Simulation summary

Calculations on the (001) Ba<sub>3</sub>S<sub>4</sub>I<sub>2</sub> surface (C2/c, #15) (terminated by half a layer of S over I, S, 3 Ba, S, I and 2 S) with r²SCAN+rVV10 yield an outer atoms move out from slab middle (S) of -0.60 Å.

With DFT (r2SCAN), we obtain for the (001) SrCa<sub>2</sub>Ag surface (Cmcm, #63) (terminated by Ca over SrAg) an outer atoms move out from slab middle (Ca) of -0.08 Å.

Calculations on the (20-1) Sb<sub>3</sub>Se<sub>4</sub> surface (C2/m, #12) (terminated by Sb over Se) with r²SCAN+rVV10 yield an outer atoms move out from slab middle (Sb) of 0.03 Å.

With DFT (r2SCAN), we obtain for the (10-10) Sc<sub>8</sub>Se surface (P-62m, #189) (terminated by half a layer of Sc<sub>2</sub>Se over Sc) an outer atoms move out from slab middle (Sc) of -0.09 Å and an outer atoms move out from slab middle (Se) of -0.24 Å.